First-principles data

r2SCAN gives Gd3ONSe2 [C2/m] an average second-order on-site IFC of Gd atoms of 180 N/m, an average second-order on-site IFC of O atoms of 146 N/m, an average second-order on-site IFC of N atoms of 183 N/m and an average second-order on-site IFC of Se atoms of 97 N/m. r2SCAN+SOC predicts that electrons as charge carriers in SrAlH5 [Pbcm, #57] has a Seebeck coefficient (1e+18 cm⁻³ doping, 300 K) of -466 μV/K, a Seebeck coefficient (1e+19 cm⁻³ doping, 300 K) of -272 μV/K and a Seebeck coefficient (1e+20 cm⁻³ doping, 300 K) of -103 μV/K. HSE06 gives EuPt2H6 [P4/mmm, #123] a calculated VBM–CBM gap of 0.0 eV. PBEsol predicts that TaNbWRu3 [P4mm, #99] has a V/N of 15 Å³ per atom. r2SCAN predicts that CaPt3Si2 [C2/m, #12] has a B0 of 142 GPa. r2SCAN gives KCuHfSe2S [Cmcm, #63] (T = 300 K) a size of cubic forces relative to harmonic forces in per cent for classical thermal motion of 21, a percentage contribution of four-phonon processes to the scattering of heat-carrying phonons of 13 and a percentage contribution of tunneling to thermal conductivity of 7. r2SCAN+rVV10 predicts that Ba8Bi5Te [I-4, #82] has a formation energy of -1.3 eV atom⁻¹. r2SCAN+rVV10 predicts that La7Br12Cl [R-3, #148] has a B/G of 1.92, a longitudinal wave velocity of 3.09 km/s, a transverse speed of sound of 1.71 km/s, a mean sound speed of 1.91 km/s, a Debye temperature θD of 178 K and an amorphous limit of the lattice thermal conductivity of 0.35 W/m-K. an optimally tuned hybrid (PBE-based, with a spin-orbit correction) gives GaO [Imm2, #44] a calculated direct–fundamental bandgap difference (optimally tuned hybrid functional) of 0.00 eV. r2SCAN gives NbCuSi [P4/nmm, #129] a net magnetization of 0.0 μ_B/atom. r2SCAN predicts that RaGd2PdO5 [P4/mbm] has a mh (∥ ab) of 3.9 mₑ and a hole eff. mass (c direction) of 2.9 mₑ. r2SCAN predicts that Sc3Ni8Cu [R3m, #160] has a CIE L* of 82, an a* value of 2, a colour coordinate b* of 5 and a CIELAB chroma C* of 6. r2SCAN+rVV10 gives CsPuGeSe4 [P-1, #2] an absolute local spin moment on Pu including SOC of 4.68 μ_B and a total spin magnetic moment with spin-orbit coupling of 4.85 μB per formula unit. r2SCAN predicts that GdCrB4 [Pbam] has a 5d-projected local density of states at the Fermi level per eV per gadolinium atom of 0.10, a 4f-projected local density of states at the Fermi level per eV per gadolinium atom of 0.007, a 3d-projected local density of states at the Fermi level per eV per chromium atom of 0.13 and a 2p-projected local density of states at the Fermi level per eV per boron atom of 0.015. r2SCAN+rVV10 predicts that the (100) B1 LaP surface (top layer LaP, then LaP) has a surface energy per unit area of 0.8 J m⁻². r2SCAN gives YScS3 [Pnma, #62] (T = 600 K) a κL of 1.3 W/m-K, a κL (isotopically pure) of 1.3 W/m-K, a phonon thermal conductivity for a grain size of 100 nm of 1.2 W/m-K, a lattice heat diffusivity of 0.67 mm²/s, a CV/V of 1.97 MJ/(m³ K) and a heat-capacity-weighted phonon–phonon linewidth in per cent of frequency of 5.4.